compound & symmetry & functional & result \\
\hline
Ni5CuIn9 & P31m & PET-OMat-S (machine-learned potential) & volume of the unit cell 276.0 Å³; number of formula units Z 1 \\
LaLuSe3 & Pnma & r²SCAN+rVV10 & volume of the unit cell (20 atoms) 519.6 Å³ \\
BaNb2O6 & P-3 & r2SCAN meta-GGA & volume of the unit cell 141.0 Å³; number of atoms in the cell 9 \\
beta-SrHfS3 & - & r²SCAN+rVV10 & volume of the unit cell 460.2 Å³; number of formula units Z 4; volume per atom 23.01 Å³ \\
FeRhS4 & P21/c & r2SCAN meta-GGA & volume of the unit cell 170.8 Å³; number of formula units Z 2 \\
Ta3Nb3C2N4 & Pm & DFT (PBE) & volume of the unit cell 141.4 Å³; number of formula units Z 1; volume per atom 11.79 Å³ \\
Pb3Ti2SnO9 & Cm & DFT (PBE) & volume of the unit cell 438.8 Å³; number of formula units Z 2; volume per atom 14.63 Å³ \\
Li15MnO8 & Pmm2 & r2SCAN meta-GGA & volume of the unit cell (Z = 1) 232.1 Å³ \\
Sr2MnNbO6 & I4/m & r2SCAN meta-GGA & volume of the unit cell 250.0 Å³; number of atoms in the cell 20; volume per atom 12.50 Å³ \\
Tl3Sb2AsTe6 & C2/m & r2SCAN meta-GGA & volume of the unit cell (Z = 2) 795.1 Å³; volume per atom 33.13 Å³ \\
LiLaPbP2 & Pmmm & DFT (PBE) & volume of the unit cell 111.2 Å³; number of formula units Z 1 \\
BiSbSeTe2 & P21/m & MACE-MPA-0+D3(BJ) (machine-learned potential) & volume of the unit cell 311.1 Å³; number of atoms in the cell 10; volume per atom 31.11 Å³ \\
LiErNiSn & F-43m & DFT (PBEsol) & volume of the unit cell (Z = 4) 269.3 Å³; volume per atom 16.83 Å³ \\
SrHg2Al2 & I4/mmm & r²SCAN+rVV10 & volume of the unit cell (10 atoms) 230.5 Å³ \\
NbP2 & C2/m & DFT (PBEsol) & volume of the unit cell 187.2 Å³; number of formula units Z 4 \\
Ni3RuSi2 & Pmc21 & r2SCAN meta-GGA & volume of the unit cell 137.3 Å³; number of atoms in the cell 12 \\
Ag2GeS3 & Cc & DFT (PBEsol) & volume of the unit cell (24 atoms) 516.1 Å³; volume per atom 21.50 Å³ \\
HfRh3 & Pm-3m & DFT (PBE) & volume of the unit cell 61.15 Å³; number of atoms in the cell 4 \\
fcc Ag & - & SCAN & volume of the unit cell 67.76 Å³; number of atoms in the cell 4 \\
GeBi2S2Te2 & I-4m2 & PET-OMat-S (machine-learned potential) & volume of the unit cell (14 atoms) 399.8 Å³ \\
WVS4 & P-6m2 & PBE+D3(BJ) & volume of the unit cell 101.5 Å³; number of atoms in the cell 6 \\
CoNi2Si6 & I4/mmm & SevenNet-l3i5 (machine-learned potential) & volume of the unit cell (Z = 2) 235.8 Å³; volume per atom 13.10 Å³ \\
UAsTe & I4/mmm & r²SCAN+rVV10 & volume of the unit cell (12 atoms) 308.0 Å³ \\
Pd2Cu4Au3 & C2/m & r2SCAN meta-GGA & volume of the unit cell 257.9 Å³; number of formula units Z 2; volume per atom 14.33 Å³ \\